First-principles data

Within r2SCAN, Ga3Ti5Zr (P63/mcm) is found to have a d_NN(Ti–Ga) of 2.58 Å, a Ti–Ti nearest-neighbor distance of 2.79 Å and a Zr–Zr nearest-neighbor distance of 2.79 Å. Within r2SCAN, IrNiTa4 (I422) is found to have a d_NN(Ni–Ir) of 2.51 Å and a d_NN(Ta–Ni) of 2.67 Å. Within r²SCAN+rVV10, AlBi3Ca3 (Cmce) is found to have a d_NN(Al–Bi) of 2.73 Å, a d_NN(Ca–Al) of 3.17 Å and a d_NN(Ca–Bi) of 3.20 Å. Within r2SCAN, Ga4Ir2ScY (Amm2) is found to have a d_NN(Ir–Ga) of 2.55 Å, a Ga–Ga nearest-neighbor distance of 2.57 Å, a d_NN(Sc–Ir) of 2.83 Å and a d_NN(Y–Ir) of 2.83 Å. Within r2SCAN, InK2LiP2 (Cmce) is found to have a d_NN(In–P) of 2.62 Å, a d_NN(Li–P) of 2.69 Å and a d_NN(K–P) of 3.32 Å. Au3MgSc2 (P-3m1) was studied in r2SCAN, where its d_NN(Mg–Au) equals 2.85 Å and its d_NN(Sc–Au) equals 2.86 Å. Within r²SCAN+rVV10, GeMnSe4 (P2/m) is found to have a d_NN(Mn–Se) of 2.48 Å and a d_NN(Ge–Se) of 2.55 Å. Mo4Ta5V (P4/mmm) was studied in r2SCAN, where its d_NN(Ta–Mo) equals 2.76 Å and its d_NN(Ta–V) equals 2.79 Å. C3Cr4Sc2Si3 (C2/c) was studied in r2SCAN, where its d_NN(Cr–C) equals 1.96 Å, its d_NN(Sc–C) equals 2.25 Å and its d_NN(Cr–Si) equals 2.56 Å. Within r²SCAN+U, AgBr6Cs2Pu (C2/m) is found to have a d_NN(Ag–Br) of 2.85 Å, a d_NN(Pu–Br) of 2.87 Å and a d_NN(Cs–Br) of 3.85 Å. Within r2SCAN, protoenstatite (magnesium metasilicate) is found to have a d_NN(Si–O) of 1.59 Å and a d_NN(Mg–O) of 2.01 Å. Within r²SCAN+rVV10, Cs3LaTb2Te6 (C2/m) is found to have a d_NN(Tb–Te) of 3.12 Å, a d_NN(La–Te) of 3.22 Å and a d_NN(Cs–Te) of 3.74 Å. Na2Ni2S4Ti (C2/m) was studied in r2SCAN, where its d_NN(Ni–S) equals 2.22 Å, its d_NN(Ti–S) equals 2.47 Å and its d_NN(Na–S) equals 2.88 Å. Within r²SCAN+rVV10, MgO8Pt3 (R-3m) is found to have a d_NN(Pt–O) of 1.97 Å and a d_NN(Mg–O) of 2.10 Å. Within r2SCAN, PtAsP (P21/c) is found to have a d_NN(As–P) of 2.32 Å and a d_NN(Pt–P) of 2.38 Å. Ca2Cu5Au5 (Pmmm) was studied in r2SCAN, where its Cu–Cu nearest-neighbor distance equals 2.58 Å, its d_NN(Cu–Au) equals 2.63 Å and its d_NN(Ca–Au) equals 2.96 Å.